tetragonal Hf2Ga [I4/mcm] by DFT-r2SCAN → cell volume 235.0 Å³, number of atoms in the cell 12
tetragonal AgO [P4_2/mmc] by DFT-HSE06 → cell volume 58.42 Å³, number of formula units Z 2
tetragonal Ba2Pd4In3Sb [P-4m2] by DFT-r2SCAN → cell volume 247.0 Å³, number of formula units Z 1
cubic CsRbSnI6 [F-43m] by DFT-PBEsol → cell volume 1519 Å³, number of atoms in the cell 36, volume per atom 42.21 Å³
Na3PSe4 [Pmn21] by AM05 → cell volume (Z = 2) 484.7 Å³, volume per atom 30.29 Å³
Cs3Bi2Br9 [P-3m1] by BEEF-vdW → cell volume (Z = 1) 605.1 Å³
orthorhombic CsPbBr3 [Cmcm] by HSEsol → cell volume 748.6 Å³, number of atoms in the cell 20
trigonal Ge3Si [P-3m1] by RPBE → cell volume 188.9 Å³, number of formula units Z 2